Computed values

When Li3CrF4 (P4/mmm) is calculated with r²SCAN+U, the density is 2.66 g/cm³, the energy above competing phases is 339 meV/atom and the states at Fermi level is 0.13 per eV per atom.